Compound; Space group; System; Theory; Remark; Result; experiment
NbIrCo6; P4/mmm; -; PBEsol+DMFT; -; electronic heat capacity coefficient 60.640 mJ/(mol K²); -
PtLaP; P63/mmc; -; r2SCAN meta-GGA; -; "E_above_hull 0.0 meV/atom; atomisation energy per atom 5.88 eV per atom; total density of states (TDOS) at EF 0.28 per eV per atom; γ_bare 1.98 mJ/(mol K²); density ρ 9.52 g/cm3; formation enthalpy with spin-orbit coupling -1.536 eV per atom"; -
AlPd3AuNi; P-6m2; -; PBEsol+DMFT; -; electronic heat capacity coefficient 6.954 mJ/(mol K²); -
GaCo4Y; F-43m; -3% [001] uniaxial strain; PBEsol+DMFT; -; electronic heat capacity coefficient 85.02 mJ/(mol K²); -
V5Ge3; P63/mcm; -; r2SCAN meta-GGA; -; "E_above_hull 39 meV/atom; atomisation energy per atom 4.76 eV per atom; total density of states (TDOS) at EF 0.69 per eV per atom; γ_bare 12.96 mJ/(mol K²); density ρ 6.85 g/cm3"; -
alpha-P3N5; C2/c; -; r²SCAN, harmonic; -; "first phonon band gap edge ratio from r2SCAN (upper/lower, 1 when there is no gap) 1.04; vibrational zero-point energy at the r²SCAN level 119.1 meV/atom; r2SCAN vibrational entropy at 298 K 89.6 J/(mol K)"; -
Ge28Ga19Se53 glass; -; -; r²SCAN+rVV10; a learned potential made the glass; "phonon entropy at room temperature 4.69 k_B per atom; E_ZPE 27.2 meV/atom"; -
CoRh2W; -; (100) film, t_film ≈ 8 Å, surface ∥ parent {0001}_hex; PBEsol+DMFT; -; electronic heat capacity coefficient 19.028 mJ/(mol K²); -
PtSe2; Fd-3m; -; DFT (PBEsol); -; "softest optical mode frequency at q = 0 (negative if unstable) 66.87 cm⁻¹; directionally averaged linear coefficient of thermal expansion (CTE) at room temperature 3.559 ppm/K; mode-averaged Grüneisen parameter at room temperature 0.279; constant-pressure heat capacity (Cp) at room temperature 70.71 J/(mol K); entropy at 298.15 K 102.63 J/(mol K)"; PtSe2 (Cd(OH)2 type, P-3m1): linear thermal expansion coefficient = 20 10⁻⁶/K (powder, along c, 293 to 556 K, high-temperature X-ray diffraction)
MgYRh2Sn2; C2/m; -; PBEsol+DMFT; -; electronic heat capacity coefficient 7.752 mJ/(mol K²); -
Pt4Pd5Fe4; I4/m; -; r2SCAN meta-GGA; -; "E_above_hull 14 meV/atom; atomisation energy per atom 4.99 eV per atom; total density of states (TDOS) at EF 0.52 per eV per atom; γ_bare 15.9 mJ/(mol K²); density ρ 13.62 g/cm3; formation enthalpy with spin-orbit coupling -0.217 eV per atom"; -
Zn2CuPd; Fm-3m; -; r2SCAN meta-GGA; -; "E_above_hull 25 meV/atom; atomisation energy per atom 3.06 eV per atom; total density of states (TDOS) at EF 0.30 per eV per atom; γ_bare 2.80 mJ/(mol K²); density ρ 9.39 g/cm3"; -
HfFe4Ge6; I-42m; (001) surface, 8.6 Å film; PBEsol+DMFT; -; electronic heat capacity coefficient 36.36 mJ/(mol K²); -
AuAgSr2; P21/m; -; r2SCAN meta-GGA; -; "E_above_hull 0.0 meV/atom; atomisation energy per atom 3.03 eV per atom; total density of states (TDOS) at EF 0.61 per eV per atom; γ_bare 5.80 mJ/(mol K²); density ρ 6.55 g/cm3; formation enthalpy with spin-orbit coupling -0.559 eV per atom"; -
CoLa2MgC; P4/mmm; pressure: 4 GPa; PBEsol+DMFT; -; electronic heat capacity coefficient 9.550 mJ/(mol K²); -
Heusler Fe2CrGa; Fm-3m; -; r2SCAN meta-GGA; -; "E_above_hull 189 meV/atom; atomisation energy per atom 3.83 eV per atom; total density of states (TDOS) at EF 0.53 per eV per atom; γ_bare 4.96 mJ/(mol K²); density ρ 7.94 g/cm3"; -
AlZn4Ti5(110) surface; P4/mmm; thickness t = 4.0 Å; PBEsol+DMFT; -; electronic heat capacity coefficient 117.0 mJ/(mol K²); -
BiMgSrH; P4/nmm; element: H; r²SCAN, harmonic; -; "first phonon band gap edge ratio from r2SCAN (upper/lower, 1 when there is no gap) 1.23; vibrational zero-point energy at the r²SCAN level 53.2 meV/atom; r2SCAN vibrational entropy at 298 K 128.0 J/(mol K); H phonon band center from r2SCAN 758 cm⁻¹; average force constant of the H atoms from the r2SCAN meta-GGA 34 N/m; 1D u_rms(H) at 0 K (r2SCAN) 0.1505 Å"; -
Ni2P5O15; P2/c; -; r²SCAN+U; -; "phonon contribution to the entropy (T = 50 K) 24 J/(mol K); phonon contribution to the entropy (T = 100 K) 88 J/(mol K); phonon contribution to the entropy (T = 200 K) 229 J/(mol K); phonon contribution to the entropy (T = 298 K) 352 J/(mol K); phonon contribution to the entropy (T = 600 K) 642 J/(mol K); phonon contribution to the entropy (T = 1000 K) 895 J/(mol K)"; -
Hf3Ru2Pd; P4/mmm; -; PBEsol+DMFT; -; electronic heat capacity coefficient 9.228 mJ/(mol K²); -
V3O7; Pmmn; -; r²SCAN+U+rVV10; -; "phonon contribution to the entropy (T = 50 K) 9 J/(mol K); phonon contribution to the entropy (T = 100 K) 38 J/(mol K); phonon contribution to the entropy (T = 200 K) 108 J/(mol K); phonon contribution to the entropy (T = 298 K) 171 J/(mol K); phonon contribution to the entropy (T = 600 K) 312 J/(mol K); phonon contribution to the entropy (T = 1000 K) 431 J/(mol K)"; -
ZnIr3V2; P4/mmm; pressure: 3 GPa; PBEsol+DMFT; -; electronic heat capacity coefficient 16.110 mJ/(mol K²); -
SnPd12Sb3; P4/mmm; -; r2SCAN meta-GGA; -; "E_above_hull 55 meV/atom; atomisation energy per atom 4.15 eV per atom; total density of states (TDOS) at EF 0.64 per eV per atom; γ_bare 24.0 mJ/(mol K²); density ρ 11.28 g/cm3; formation enthalpy with spin-orbit coupling -0.383 eV per atom"; -
Ga2PtBa8; C2/m; -; r2SCAN meta-GGA; -; "E_above_hull 62 meV/atom; atomisation energy per atom 2.85 eV per atom; total density of states (TDOS) at EF 0.58 per eV per atom; γ_bare 15.0 mJ/(mol K²); density ρ 5.17 g/cm3; formation enthalpy with spin-orbit coupling -0.321 eV per atom"; -
Sc3FeCo8; R3m; -; r2SCAN meta-GGA; -; "E_above_hull 40 meV/atom; atomisation energy per atom 4.75 eV per atom; total density of states (TDOS) at EF 0.99 per eV per atom; γ_bare 28.0 mJ/(mol K²); density ρ 6.97 g/cm3"; -
ZnBa6N2; C2/m; -; r²SCAN+rVV10; -; "E_above_hull 97 meV/atom; atomisation energy per atom 3.11 eV per atom; total density of states (TDOS) at EF 0.32 per eV per atom; γ_bare 6.84 mJ/(mol K²); density ρ 4.07 g/cm3"; -
YPdAs2; P4/nmm; -; r2SCAN meta-GGA; -; "E_above_hull 126 meV/atom; atomisation energy per atom 4.45 eV per atom; total density of states (TDOS) at EF 0.73 per eV per atom; γ_bare 6.88 mJ/(mol K²); density ρ 7.29 g/cm3"; -
Au2Cu2Ni5; Immm; +2% (001) biaxial strain, out-of-plane dimension fixed; PBEsol+DMFT; -; electronic heat capacity coefficient 84.879 mJ/(mol K²); -
Sc4Si3; C2/c; -; PET-OMat, harmonic, at constant volume, on a structure that the potential relaxed and DFT didn't; -; harmonic heat capacity at 298 K by a learned potential 158.2 J/(mol K); -
Al5Ba5Sb; P-6m2; -; r2SCAN meta-GGA; -; "E_above_hull 0.0 meV/atom; atomisation energy per atom 3.33 eV per atom; total density of states (TDOS) at EF 0.19 per eV per atom; γ_bare 5.1 mJ/(mol K²); density ρ 4.40 g/cm3; formation enthalpy with spin-orbit coupling -0.542 eV per atom"; -
CoAg3Zn4; P4/mmm; -; r2SCAN meta-GGA; -; "E_above_hull 38 meV/atom; atomisation energy per atom 2.42 eV per atom; total density of states (TDOS) at EF 0.25 per eV per atom; γ_bare 4.72 mJ/(mol K²); density ρ 9.12 g/cm3"; -
ZrCrSi; Pnma; -; r2SCAN meta-GGA; -; "CV at 50 K 10.8 J/(mol K); CV at 100 K 34.8 J/(mol K); CV at 200 K 58.8 J/(mol K); CV at 298 K 66.9 J/(mol K); CV at 600 K 72.6 J/(mol K); CV at 1000 K 74.1 J/(mol K)"; -